DFT results

La4CoPt3 (space group Pmm2) was studied in r²SCAN, where its DOS(E$_{F}$) equals 0.67 per eV per atom.
Within r²SCAN, CdBe$_{2}$Te$_{3}$ (space group Cmc2$_{1}$) is found to have a computed energy gap of 2.3 eV.
Within r2SCAN+U+rVV10, NH$_{4}$Fe(HCO$_{2}$)Cl$_{2}$ (space group C2/c) is found to have a calculated density of 2.22 g/cc.
Within r²SCAN, RuAsTe (space group P2$_{1}$/c) is found to have an ω$_{LO}$,max of 317 cm⁻¹.
NaGaCl$_{3}$Br (space group Cm) was studied in HSE06, where its computed energy gap equals 5.4 eV.
Within r²SCAN, CaPtBi (space group P63mc) is found to have an abs(C$_{Q}$) for Bi of 275 MHz and a highest NQR transition frequency for Bi of 45.9 MHz.
Within r²SCAN, RhTaO$_{4}$ (space group I4$_{1}$md) is found to have an energy above hull (E$_{hull}$) of 12 meV per atom, a cohesive energy of 6.31 eV/atom, a calculated density of 8.58 g/cc and a formation enthalpy with spin-orbit coupling of -2.184 eV/atom.
In$_{2}$S$_{5}$ (space group C2/c) was studied in r2SCAN+rVV10 shifted to the HSE06 gap, where its static refractive index n(0) equals 2.57, its electronic dielectric constant equals 6.59, its n(589 nm) equals 2.84, its long-wavelength birefringence equals 0.208, its birefringence at a wavelength of 589 nm equals 0.352 and its direct optical absorption onset E$_{onset}$ at 1 μm⁻¹ equals 2.00 eV.
Within r²SCAN, LaZr9O20 (space group P1) is found to have a lanthanum electric field gradient (V$_{zz}$) of -9.44 ×10²¹ V/m², a La quadrupolar asymmetry parameter η$_{Q}$ of 0.60, an abs(C$_{Q}$) for La of 47.0 MHz and a highest NQR transition frequency for La of 9.69 MHz.
Within r²SCAN, MgCuGa (space group Imma) is found to have a DOS(E$_{F}$) of 0.25 per eV per atom.
I-42d copper aluminum disulfide (101)/I-42d zinc germanium phosphide (101), lattice match 2 was studied in r2SCAN+rVV10 with dielectric-dependent hybrid r2SCAN band edges (remark: this method missed its lab check), where its valence band discontinuity ΔE$_{v}$ (positive if higher in CuAlS$_{2}$) equals -0.83 eV.
Within r²SCAN, La$_{5}$Ru$_{2}$In (space group I4/mcm) is found to have an unscreened free-electron (Drude) plasma energy of 2.36 eV, a minimum Drude plasma frequency over polarization directions of 1.95 eV, a ħω of the lowest plasmon of 11.09 eV, a localised surface plasmon Q factor (−ε$_{1}$/ε$_{2}$) for 633 nm light of 0.27, an opaque-surface solar absorptance α$_{sol}$ of 38 % and a luminous transmittance of a 10 nm thick film of 20 %.